Crystal & Symmetry & System & Theory & Remark & Result \\
\hline
Bi$_{2}$TiO$_{5}$ (bismuth titanium oxide) & Cmc2$_{1}$, #36 & hole carriers & HSE06 + SOC & - & Seebeck coefficient at 600 K and a carrier concentration of 1e+18 cm⁻³ 758 uV/K; Seebeck coefficient at 600 K and a carrier concentration of 1e+19 cm⁻³ 560 uV/K; Seebeck coefficient at 600 K and a carrier concentration of 1e+20 cm⁻³ 364 uV/K; Seebeck coefficient at 600 K and a carrier concentration of 1e+21 cm⁻³ 182 uV/K \\
LaF$_{3}$ (lanthanum fluoride) & Pmmn, #59 & CB electrons & HSE06 + SOC & - & Seebeck coefficient at 600 K and a carrier concentration of 1e+18 cm⁻³ -716 uV/K; Seebeck coefficient at 600 K and a carrier concentration of 1e+19 cm⁻³ -518 uV/K; Seebeck coefficient at 600 K and a carrier concentration of 1e+20 cm⁻³ -323 uV/K; Seebeck coefficient at 600 K and a carrier concentration of 1e+21 cm⁻³ -156 uV/K \\
ordered Cd$_{0.25}$Zn$_{0.75}$Te & P$\bar{4}$3m, #215 & CB electrons & r2SCAN + SOC & - & Seebeck coefficient at 600 K and a carrier concentration of 1e+18 cm⁻³ -308 uV/K; Seebeck coefficient at 600 K and a carrier concentration of 1e+19 cm⁻³ -136 uV/K; Seebeck coefficient at 600 K and a carrier concentration of 1e+20 cm⁻³ -65 uV/K \\
Bi$_{10}$Mo$_{3}$O$_{24}$ (bismuth molybdenum oxide) & C2, #5 & hole carriers & r2SCAN + SOC & The holes are so heavy that they may hop rather than move in bands, which the calculation assumes & Seebeck coefficient at 600 K and a carrier concentration of 1e+18 cm⁻³ 787 uV/K; Seebeck coefficient at 600 K and a carrier concentration of 1e+19 cm⁻³ 588 uV/K; Seebeck coefficient at 600 K and a carrier concentration of 1e+20 cm⁻³ 390 uV/K; Seebeck coefficient at 600 K and a carrier concentration of 1e+21 cm⁻³ 194 uV/K \\
NASICON-type RbSn$_{2}$(PO$_{4}$)$_{3}$ & - & CB electrons & HSE06 + SOC & - & Seebeck coefficient at 600 K and a carrier concentration of 1e+18 cm⁻³ -497 uV/K; Seebeck coefficient at 600 K and a carrier concentration of 1e+19 cm⁻³ -302 uV/K; Seebeck coefficient at 600 K and a carrier concentration of 1e+20 cm⁻³ -127 uV/K \\
KPt$_{2}$Se$_{3}$ (potassium platinum selenide) & R$\bar{3}$m, #166 & CB electrons & r2SCAN + SOC & The undoped crystal's own electrons and holes change the coefficient by 10 μV/K or more up to 10¹⁸ per cm³ at 900 K, and the second set's often at heavier doping and lower temperature too. Those values hang on the gap, and on giving electrons and holes the same relaxation time. r2SCAN usually makes a gap too narrow. HSE06 gives these bands a gap of 1.44 eV & Seebeck coefficient at 600 K and a carrier concentration of 1e+18 cm⁻³ -566 uV/K; Seebeck coefficient at 600 K and a carrier concentration of 1e+19 cm⁻³ -369 uV/K; Seebeck coefficient at 600 K and a carrier concentration of 1e+20 cm⁻³ -184 uV/K; Seebeck coefficient at 600 K and a carrier concentration of 1e+21 cm⁻³ -59 uV/K \\
α-triphosphorus pentanitride & C2/c, #15 & hole carriers & HSE06 + SOC & - & Seebeck coefficient at 600 K and a carrier concentration of 1e+18 cm⁻³ 595 uV/K; Seebeck coefficient at 600 K and a carrier concentration of 1e+19 cm⁻³ 398 uV/K; Seebeck coefficient at 600 K and a carrier concentration of 1e+20 cm⁻³ 211 uV/K \\
RbBF4 & Pnma & electrons & r2SCAN + SOC & - & Seebeck coefficient at 600 K and a carrier concentration of 1e+18 cm⁻³ -511 uV/K; Seebeck coefficient at 600 K and a carrier concentration of 1e+19 cm⁻³ -315 uV/K; Seebeck coefficient at 600 K and a carrier concentration of 1e+20 cm⁻³ -136 uV/K \\
K$_{2}$AgTaS$_{4}$ (potassium silver tantalum sulfide) & Fddd, #70 & hole carriers & r2SCAN + SOC & - & Seebeck coefficient at 600 K and a carrier concentration of 1e+18 cm⁻³ 707 uV/K; Seebeck coefficient at 600 K and a carrier concentration of 1e+19 cm⁻³ 509 uV/K; Seebeck coefficient at 600 K and a carrier concentration of 1e+20 cm⁻³ 314 uV/K; Seebeck coefficient at 600 K and a carrier concentration of 1e+21 cm⁻³ 141 uV/K \\
zeta-vanadium pentoxide & - & CB electrons & r2SCAN + SOC & - & Seebeck coefficient at 600 K and a carrier concentration of 1e+18 cm⁻³ -685 uV/K; Seebeck coefficient at 600 K and a carrier concentration of 1e+19 cm⁻³ -487 uV/K; Seebeck coefficient at 600 K and a carrier concentration of 1e+20 cm⁻³ -288 uV/K; Seebeck coefficient at 600 K and a carrier concentration of 1e+21 cm⁻³ -87 uV/K \\
PtSnO$_{4}$ (platinum tin oxide) & I4$_{1}$md, #109 & hole carriers & r2SCAN + SOC & The undoped crystal's own electrons and holes change the coefficient by 10 μV/K or more up to 10¹⁸ per cm³ at 900 K, and the second set's often at heavier doping and lower temperature too. Those values hang on the gap, and on giving electrons and holes the same relaxation time. r2SCAN usually makes a gap too narrow. HSE06 gives these bands a gap of 2.63 eV & Seebeck coefficient at 600 K and a carrier concentration of 1e+18 cm⁻³ 799 uV/K; Seebeck coefficient at 600 K and a carrier concentration of 1e+19 cm⁻³ 601 uV/K; Seebeck coefficient at 600 K and a carrier concentration of 1e+20 cm⁻³ 403 uV/K; Seebeck coefficient at 600 K and a carrier concentration of 1e+21 cm⁻³ 205 uV/K \\
KHC$_{3}$O$_{2}$ & P2$_{1}$/c, #14 & CB electrons & r2SCAN + SOC & The electrons are so heavy that they may hop rather than move in bands, which the calculation assumes & Seebeck coefficient at 600 K and a carrier concentration of 1e+18 cm⁻³ -779 uV/K; Seebeck coefficient at 600 K and a carrier concentration of 1e+19 cm⁻³ -580 uV/K; Seebeck coefficient at 600 K and a carrier concentration of 1e+20 cm⁻³ -381 uV/K; Seebeck coefficient at 600 K and a carrier concentration of 1e+21 cm⁻³ -177 uV/K \\
NaLiSe (sodium lithium selenide) & Pnma, #62 & CB electrons & HSE06 + SOC & - & Seebeck coefficient at 600 K and a carrier concentration of 1e+18 cm⁻³ -404 uV/K; Seebeck coefficient at 600 K and a carrier concentration of 1e+19 cm⁻³ -214 uV/K; Seebeck coefficient at 600 K and a carrier concentration of 1e+20 cm⁻³ -71 uV/K \\
CdSeO$_{4}$ (cadmium selenate) & Pmn2$_{1}$, #31 & hole carriers & r2SCAN + SOC & - & Seebeck coefficient at 600 K and a carrier concentration of 1e+18 cm⁻³ 872 uV/K; Seebeck coefficient at 600 K and a carrier concentration of 1e+19 cm⁻³ 674 uV/K; Seebeck coefficient at 600 K and a carrier concentration of 1e+20 cm⁻³ 475 uV/K; Seebeck coefficient at 600 K and a carrier concentration of 1e+21 cm⁻³ 279 uV/K \\
Sr$_{2}$ZnP$_{2}$ (strontium zinc phosphide) & Cmc2$_{1}$, #36 & CB electrons & r2SCAN + SOC & - & Seebeck coefficient at 600 K and a carrier concentration of 1e+18 cm⁻³ -533 uV/K; Seebeck coefficient at 600 K and a carrier concentration of 1e+19 cm⁻³ -337 uV/K; Seebeck coefficient at 600 K and a carrier concentration of 1e+20 cm⁻³ -159 uV/K; Seebeck coefficient at 600 K and a carrier concentration of 1e+21 cm⁻³ -65 uV/K \\
Ba$_{2}$Sc$_{2}$O$_{5}$ (barium scandium oxide) & Pbam, #55 & CB electrons & r2SCAN + SOC & - & Seebeck coefficient at 600 K and a carrier concentration of 1e+18 cm⁻³ -619 uV/K; Seebeck coefficient at 600 K and a carrier concentration of 1e+19 cm⁻³ -422 uV/K; Seebeck coefficient at 600 K and a carrier concentration of 1e+20 cm⁻³ -234 uV/K; Seebeck coefficient at 600 K and a carrier concentration of 1e+21 cm⁻³ -85 uV/K \\
K(HF)(H$_{2}$PO$_{4}$) & P2$_{1}$/c, #14 & CB electrons & HSE06 + SOC & - & Seebeck coefficient at 600 K and a carrier concentration of 1e+18 cm⁻³ -501 uV/K; Seebeck coefficient at 600 K and a carrier concentration of 1e+19 cm⁻³ -305 uV/K; Seebeck coefficient at 600 K and a carrier concentration of 1e+20 cm⁻³ -129 uV/K \\
SrLaScO4 & Cmc21 & holes & HSE06 + SOC & - & Seebeck coefficient at 600 K and a carrier concentration of 1e+18 cm⁻³ 758 uV/K; Seebeck coefficient at 600 K and a carrier concentration of 1e+19 cm⁻³ 560 uV/K; Seebeck coefficient at 600 K and a carrier concentration of 1e+20 cm⁻³ 365 uV/K; Seebeck coefficient at 600 K and a carrier concentration of 1e+21 cm⁻³ 187 uV/K \\
CuSe$_{2}$Cl & P2$_{1}$/c, #14 & CB electrons & r2SCAN + SOC & The undoped crystal's own electrons and holes change the coefficient by 10 μV/K or more up to 10¹⁸ per cm³ at 600 K and up to 10¹⁹ at 900 K, and the second set's often at heavier doping and lower temperature too. Those values hang on the gap, and on giving electrons and holes the same relaxation time. r2SCAN usually makes a gap too narrow & Seebeck coefficient at 600 K and a carrier concentration of 1e+18 cm⁻³ -547 uV/K; Seebeck coefficient at 600 K and a carrier concentration of 1e+19 cm⁻³ -395 uV/K; Seebeck coefficient at 600 K and a carrier concentration of 1e+20 cm⁻³ -210 uV/K; Seebeck coefficient at 600 K and a carrier concentration of 1e+21 cm⁻³ -78 uV/K \\
K$_{2}$ZrO$_{3}$ (potassium zirconate) & Pnma, #62 & hole carriers & HSE06 + SOC & - & Seebeck coefficient at 600 K and a carrier concentration of 1e+18 cm⁻³ 750 uV/K; Seebeck coefficient at 600 K and a carrier concentration of 1e+19 cm⁻³ 552 uV/K; Seebeck coefficient at 600 K and a carrier concentration of 1e+20 cm⁻³ 354 uV/K; Seebeck coefficient at 600 K and a carrier concentration of 1e+21 cm⁻³ 165 uV/K \\
Sr(ClO$_{3}$)$_{2}$ (strontium chlorate) & Fdd2, #43 & hole carriers & r2SCAN + SOC & The holes are so heavy that they may hop rather than move in bands, which the calculation assumes & Seebeck coefficient at 600 K and a carrier concentration of 1e+18 cm⁻³ 833 uV/K; Seebeck coefficient at 600 K and a carrier concentration of 1e+19 cm⁻³ 635 uV/K; Seebeck coefficient at 600 K and a carrier concentration of 1e+20 cm⁻³ 436 uV/K; Seebeck coefficient at 600 K and a carrier concentration of 1e+21 cm⁻³ 237 uV/K \\
cristobalite-type boron phosphate & - & CB electrons & r2SCAN + SOC & - & Seebeck coefficient at 600 K and a carrier concentration of 1e+18 cm⁻³ -509 uV/K; Seebeck coefficient at 600 K and a carrier concentration of 1e+19 cm⁻³ -313 uV/K; Seebeck coefficient at 600 K and a carrier concentration of 1e+20 cm⁻³ -136 uV/K \\
BaNb4O11 & P6322 & holes & HSE06 + SOC & - & Seebeck coefficient at 600 K and a carrier concentration of 1e+18 cm⁻³ 786 uV/K; Seebeck coefficient at 600 K and a carrier concentration of 1e+19 cm⁻³ 588 uV/K; Seebeck coefficient at 600 K and a carrier concentration of 1e+20 cm⁻³ 391 uV/K; Seebeck coefficient at 600 K and a carrier concentration of 1e+21 cm⁻³ 202 uV/K \\
GaAlS$_{3}$ (gallium aluminum sulfide) & Cc, #9 & hole carriers & HSE06 + SOC & - & Seebeck coefficient at 600 K and a carrier concentration of 1e+18 cm⁻³ 716 uV/K; Seebeck coefficient at 600 K and a carrier concentration of 1e+19 cm⁻³ 517 uV/K; Seebeck coefficient at 600 K and a carrier concentration of 1e+20 cm⁻³ 320 uV/K; Seebeck coefficient at 600 K and a carrier concentration of 1e+21 cm⁻³ 135 uV/K \\
CsPrS2 & R-3m & electrons & r2SCAN + SOC & - & Seebeck coefficient at 600 K and a carrier concentration of 1e+18 cm⁻³ -613 uV/K; Seebeck coefficient at 600 K and a carrier concentration of 1e+19 cm⁻³ -416 uV/K; Seebeck coefficient at 600 K and a carrier concentration of 1e+20 cm⁻³ -224 uV/K; Seebeck coefficient at 600 K and a carrier concentration of 1e+21 cm⁻³ -76 uV/K \\
Mg$_{2}$CdTeSe$_{2}$ & Cmc2$_{1}$, #36 & hole carriers & r2SCAN + SOC & - & Seebeck coefficient at 600 K and a carrier concentration of 1e+18 cm⁻³ 679 uV/K; Seebeck coefficient at 600 K and a carrier concentration of 1e+19 cm⁻³ 481 uV/K; Seebeck coefficient at 600 K and a carrier concentration of 1e+20 cm⁻³ 288 uV/K; Seebeck coefficient at 600 K and a carrier concentration of 1e+21 cm⁻³ 118 uV/K \\
SrGaAlSe4 & P4/nbm & holes & r2SCAN + SOC & - & Seebeck coefficient at 600 K and a carrier concentration of 1e+18 cm⁻³ 698 uV/K; Seebeck coefficient at 600 K and a carrier concentration of 1e+19 cm⁻³ 500 uV/K; Seebeck coefficient at 600 K and a carrier concentration of 1e+20 cm⁻³ 302 uV/K; Seebeck coefficient at 600 K and a carrier concentration of 1e+21 cm⁻³ 114 uV/K \\
Sr$_{2}$Pd$_{3}$O$_{8}$ (strontium palladium oxide) & R$\bar{3}$m, #166 & CB electrons & r2SCAN + SOC & The undoped crystal's own electrons and holes change the coefficient by 10 μV/K or more up to 10¹⁸ per cm³ at 600 K and up to 10¹⁹ at 900 K, and the second set's often at heavier doping and lower temperature too. Those values hang on the gap, and on giving electrons and holes the same relaxation time. r2SCAN usually makes a gap too narrow. HSE06 gives these bands a gap of 2.35 eV & Seebeck coefficient at 600 K and a carrier concentration of 1e+18 cm⁻³ -684 uV/K; Seebeck coefficient at 600 K and a carrier concentration of 1e+19 cm⁻³ -568 uV/K; Seebeck coefficient at 600 K and a carrier concentration of 1e+20 cm⁻³ -371 uV/K; Seebeck coefficient at 600 K and a carrier concentration of 1e+21 cm⁻³ -170 uV/K \\
BaCa$_{2}$Te$_{3}$ (barium calcium telluride) & P$\bar{3}$m1, #164 & hole carriers & HSE06 + SOC & - & Seebeck coefficient at 600 K and a carrier concentration of 1e+18 cm⁻³ 533 uV/K; Seebeck coefficient at 600 K and a carrier concentration of 1e+19 cm⁻³ 339 uV/K; Seebeck coefficient at 600 K and a carrier concentration of 1e+20 cm⁻³ 163 uV/K \\
ordered Mg$_{0.75}$Zn$_{0.25}$O & Cm, #8 & CB electrons & HSE06 + SOC & - & Seebeck coefficient at 600 K and a carrier concentration of 1e+18 cm⁻³ -445 uV/K; Seebeck coefficient at 600 K and a carrier concentration of 1e+19 cm⁻³ -252 uV/K; Seebeck coefficient at 600 K and a carrier concentration of 1e+20 cm⁻³ -92 uV/K \\
WC-type niobium nitride & - & CB electrons & HSE06 + SOC & - & Seebeck coefficient at 600 K and a carrier concentration of 1e+18 cm⁻³ 25 uV/K; Seebeck coefficient at 600 K and a carrier concentration of 1e+19 cm⁻³ 23 uV/K; Seebeck coefficient at 600 K and a carrier concentration of 1e+20 cm⁻³ 4 uV/K; Seebeck coefficient at 600 K and a carrier concentration of 1e+21 cm⁻³ -43 uV/K \\
Ga$_{3}$AsSe$_{3}$ & Cm, #8 & CB electrons & r2SCAN + SOC & The undoped crystal's own electrons and holes change the coefficient by 10 μV/K or more up to 10¹⁸ per cm³ at 900 K, and the second set's often at heavier doping and lower temperature too. Those values hang on the gap, and on giving electrons and holes the same relaxation time. r2SCAN usually makes a gap too narrow. HSE06 gives these bands a gap of 1.31 eV & Seebeck coefficient at 600 K and a carrier concentration of 1e+18 cm⁻³ -344 uV/K; Seebeck coefficient at 600 K and a carrier concentration of 1e+19 cm⁻³ -172 uV/K; Seebeck coefficient at 600 K and a carrier concentration of 1e+20 cm⁻³ -104 uV/K \\